* rh-In$_{2}$O$_{3}$: r²SCAN max. AOFM for longitudinal acoustic waves 4.35 10⁻¹⁵ s³/kg, highest value of the Brillouin figure n⁷p²/(ρv) 168.3 10⁻⁹ m² s/kg, pressure coefficient of the mean refractive index -4.96 10⁻³ per GPa, maximum stress-optic constant C 4.46 per TPa
* ZnCN2 (space group I-42d): r2SCAN+rVV10 max. AOFM for longitudinal acoustic waves 3.43 10⁻¹⁵ s³/kg, highest value of the Brillouin figure n⁷p²/(ρv) 174 10⁻⁹ m² s/kg, pressure coefficient of the mean refractive index 8.89 10⁻³ per GPa, maximum stress-optic constant C 17.19 per TPa